Calculated properties

* antimony(III) telluride (R-3m, #166): rev-vdW-DF2 cell volume (hexagonal axes, Z = 6) 957.6 Å³, volume per atom 31.92 Å³
* PbPt6Ta (P4/mmm, #123): optB88-vdW conventional cell volume (8 atoms) 136.0 Å³
* InAu2Sb (Pm): hybrid DFT (HSE06) (remark: doubtful: it relaxed to a cell whose proportions differ from the given one's by over 8%) cell volume 87.84 Å³, number of formula units Z 1
* cubic perovskite CsCdF3 (Pm-3m): MS2 volume of the unit cell 90.47 Å³, number of atoms in the cell 5, volume per atom 18.09 Å³
* ZnPt(CN)3 (C2/m): DFT (r2SCAN) cell volume (32 atoms) 521.6 Å³, volume per atom 16.30 Å³
* MgZn7(O2)8 (R-3): r2SCANh unit cell volume (hexagonal axes) 686.2 Å³, number of formula units Z 3, volume per atom 9.530 Å³
* Ga3AlTeSe3 (P3m1): HSE06+D3 unit cell volume (16 atoms) 425.3 Å³, volume per atom 26.58 Å³
* Pd5Pt (P-6m2, #187): DFT (r2SCAN) unit cell volume 90.27 Å³, number of formula units Z 1
* ZrCu2F6 (P-31m, #162): HSE06+D3 conventional cell volume 119.0 Å³, number of atoms in the cell 9
* melilite-type Be2Er2SiO7: r2SCANh unit cell volume 244.8 Å³, number of atoms in the cell 24
* La3ScS6 (P3m1): vdW-DF3-opt2 unit cell volume (Z = 1) 245.0 Å³, volume per atom 24.50 Å³
* smithsonite (zinc carbonate) (R-3c, #167): r2SCAN+U unit cell volume (hexagonal axes) 280.2 Å³, number of atoms in the cell 30
* palladium monosilicide (P2_13, #198): DFT (PBEsol) volume of the conventional unit cell 112.0 Å³, number of atoms in the cell 8
* Mg3HfBe2B26 (C2): r2SCAN+rVV10 volume of the conventional unit cell 532.5 Å³, number of atoms in the cell 64, volume per atom 8.320 Å³
* ordered Mg0.5Zn0.5O (P4/nmm, #129): DFT (r2SCAN) volume of the conventional unit cell (8 atoms) 76.16 Å³
* defect chalcopyrite mercury gallium selenide: DFT (r2SCAN) unit cell volume 366.3 Å³, number of formula units Z 2, volume per atom 26.16 Å³